r2SCAN + SOC gives valence-band holes in Ga2Se2S in Cc an absolute Seebeck coefficient S(T = 600 K) at doping level N = 1e+18 cm⁻³ of 657 μV K⁻¹, an absolute Seebeck coefficient S(T = 600 K) at doping level N = 1e+19 cm⁻³ of 460 μV K⁻¹, an absolute Seebeck coefficient S(T = 600 K) at doping level N = 1e+20 cm⁻³ of 268 μV K⁻¹ and an absolute Seebeck coefficient S(T = 600 K) at doping level N = 1e+21 cm⁻³ of 110 μV K⁻¹. r2SCAN+rVV10 gives Pnna GeAsSe(001) on Pca21 HfO2(100), fit 2 an ideal work of separation of 0.482 J/m^2, a d_min (film–substrate) of 2.98 Å and an interface dipole (ID) of -0.870 eV. HSE06 predicts that Li2GeMoN4 in I-4 has a calculated E_g^dir of 2.88 eV and a calculated SOC-corrected band gap of 2.75 eV. r2SCAN+rVV10 gives Ba6S2I3Br in C2/m a Fermi-level DOS projected onto Ba 5d orbitals (per eV per Ba atom) of 0.83, a Fermi-level DOS projected onto S 3p orbitals (per eV per S atom) of 0.040, a Fermi-level DOS projected onto I 5p orbitals (per eV per I atom) of 0.039 and a Fermi-level DOS projected onto Br 4p orbitals (per eV per Br atom) of 0.037. HSE06 gives S on the Zn site in 8H-ZnS (site 2b at 1/3 2/3 0.75) a (-2/-1) defect level above the top of the valence band of 2.14 eV and a (-2/-1) defect level below the bottom of the conduction band of 1.24 eV. r2SCAN+U gives CaMg6VO8 in P4/mmm (at 600 K) a lattice component of thermal conductivity (κ_l) of 8.8 W/(m·K), a lattice thermal conductivity κ_l in the absence of isotopic disorder of 8.8 W/(m·K), a polycrystalline lattice thermal conductivity (100 nm grain size) of 5.8 W/(m·K), a phonon thermal diffusivity of 2.3 mm²/s, a C_V per unit volume of 3.84 MJ/(m³ K) and a heat-capacity-weighted anharmonic phonon linewidth as a percentage of frequency of 4.0. r2SCAN+rVV10 gives C13H14BrNO in P-1 an occupation n_2p per C atom of 2.8, a C 2p-band center vs. VBM (occupied states) of -5.20 eV, an occupation n_1s per H atom of 0.7, a H 1s-band center vs. VBM (occupied states) of -5.83 eV, an occupation n_2p per O atom of 4.7 and an O 2p-band center vs. VBM (occupied states) of -3.10 eV. r2SCAN + SOC predicts that Ag2BeSnS4 in I-4 has a valence-band spin splitting Δ_v of 7 meV, a coefficient α of the SOC-induced valence-band spin splitting of 0.10 eV Å and a spin-orbit-induced spin splitting in the conduction band of 0.00 meV.